Formula; Symmetry; Theory; Result
K2UTiTe4; P2/m; r²SCAN+rVV10; "effective density of valence states at 300 K 7.6e+19 per cm³; distance to the next valence band of its spin 0.10 eV; distance to the valence top of the other spin 0.85 eV"
iron mercury thiocyanate (HgFe(SCN)4); I-4; r2SCAN; "effective density of valence states at 300 K 7e+20 per cm³; distance to the next valence band of its spin 1.67 eV; distance to the valence top of the other spin 1.46 eV"
CeCuOSe; P4/nmm; r2SCAN; "effective density of valence states at 300 K 5.7e+20 per cm³; distance to the next valence band of its spin 0.03 eV; distance to the valence top of the other spin 1.03 eV"
NaPdAlF6; P-31c; r2SCAN; "effective density of valence states at 300 K 1.8e+21 per cm³; distance to the next valence band of its spin 0.00 eV; distance to the valence top of the other spin 0.35 eV"
copper metavanadate (CuV2O6); P-1; r2SCAN; "effective density of valence states at 300 K 3.9e+20 per cm³; distance to the next valence band of its spin 0.54 eV; distance to the valence top of the other spin 0.28 eV"
LiZn2Mn3O8; C2/m; r²SCAN+U; "effective density of valence states at 300 K 3.8e+19 per cm³; distance to the next valence band of its spin 0.86 eV; distance to the valence top of the other spin 1.20 eV"
Rb2LaPuTe4; P2/m; r²SCAN+rVV10; "effective density of valence states at 300 K 8.7e+18 per cm³; distance to the next valence band of its spin 0.29 eV; distance to the valence top of the other spin 0.66 eV"
Sr2CrRuO6; C2/m; r²SCAN+U; "effective density of valence states at 300 K 4.7e+20 per cm³; distance to the next valence band of its spin 0.00 eV; distance to the valence top of the other spin 0.06 eV"
CeCoH6; R-3m; r2SCAN; "effective density of valence states at 300 K 2e+21 per cm³; distance to the next valence band of its spin 1.57 eV; distance to the valence top of the other spin 1.64 eV"
CsCuScBr6; P1; r²SCAN+rVV10; "effective density of valence states at 300 K 9.9e+19 per cm³; distance to the next valence band of its spin 0.16 eV; distance to the valence top of the other spin 0.06 eV"
Cs3CuBr5; Ibam; r²SCAN+rVV10; "effective density of valence states at 300 K 9.2e+19 per cm³; distance to the next valence band of its spin 0.00 eV; distance to the valence top of the other spin 0.12 eV"
RbKReF6; P-31c; r2SCAN; "effective density of valence states at 300 K 1.8e+21 per cm³; distance to the next valence band of its spin 0.00 eV"
Mn3PdO8; R-3m; r²SCAN+U+rVV10; "effective density of valence states at 300 K 5.8e+20 per cm³; distance to the next valence band of its spin 0.15 eV; distance to the valence top of the other spin 0.37 eV"
Li2GdIO6; R-3; r2SCAN; "effective density of valence states at 300 K 2.8e+20 per cm³; distance to the next valence band of its spin 0.00 eV; distance to the valence top of the other spin 0.11 eV"
Pb2GdTaO6; C2/m; r2SCAN; "effective density of valence states at 300 K 3.2e+19 per cm³; distance to the next valence band of its spin 0.56 eV; distance to the valence top of the other spin 0.02 eV"
Fr2NiI5; I4mm; r²SCAN+U+rVV10; "effective density of valence states at 300 K 6.5e+19 per cm³; distance to the next valence band of its spin 0.01 eV; distance to the valence top of the other spin 0.03 eV"
Gd3Cu3Sb4; I-43d; r2SCAN; "effective density of valence states at 300 K 3.2e+19 per cm³; distance to the next valence band of its spin 0.00 eV; distance to the valence top of the other spin 0.04 eV"
PuCl6; R-3; r²SCAN+rVV10; "effective density of valence states at 300 K 4.9e+20 per cm³; distance to the next valence band of its spin 0.27 eV; distance to the valence top of the other spin 0.49 eV"
KNp(AsO4)2; C2/m; r2SCAN; "effective density of valence states at 300 K 4.3e+20 per cm³; distance to the next valence band of its spin 0.46 eV; distance to the valence top of the other spin 0.78 eV"
NaVP2S6; Fdd2; r2SCAN; "effective density of valence states at 300 K 4.5e+20 per cm³; distance to the next valence band of its spin 0.00 eV; distance to the valence top of the other spin 0.81 eV"
CsVCl14; C2; r²SCAN+rVV10; "effective density of valence states at 300 K 9.4e+20 per cm³; distance to the next valence band of its spin 0.06 eV"
RbCuIrBr6; C2; r²SCAN+rVV10; "effective density of valence states at 300 K 4.2e+20 per cm³; distance to the next valence band of its spin 0.08 eV; distance to the valence top of the other spin 0.13 eV"
CrSnF4; I4_1md; r²SCAN+U; "effective density of valence states at 300 K 1.5e+21 per cm³; distance to the next valence band of its spin 0.00 eV; distance to the valence top of the other spin 1.83 eV"
Ba2CuZnMn2F14; C2/c; r²SCAN+U; "effective density of valence states at 300 K 1e+21 per cm³; distance to the next valence band of its spin 0.00 eV; distance to the valence top of the other spin 0.91 eV"